Computed values

[r²SCAN] half-Heusler HfRhSb: ω_max = 236 1/cm, highest zone-centre LO frequency = 236 1/cm, average phonon frequency = 152 1/cm, equivalent Debye temperature for the first phonon frequency moment = 292 K, width of the largest phonon bandgap = 0 1/cm, vibrational energy at 0 K = 28.3 meV/atom
[r²SCAN] c-Zr3N4 (I-43d): ω_max = 688 1/cm, average phonon frequency = 372 1/cm, equivalent Debye temperature for the first phonon frequency moment = 713 K, width of the largest phonon bandgap = 16 1/cm, vibrational energy at 0 K = 69.1 meV/atom, constant-volume specific heat (Cv, 298 K) = 0.399 J/g·K